First-principles data

When CrZr₇O₁₆ (P1) is calculated with r²SCAN (remark: the magnetic order is undecided), the total magnetic moment per formula unit is 2.00 μB.